1. B1 silicon carbide: non-SCC DFTB (tight binding) energy per atom referenced to the P63mc structure 892.5 meV/atom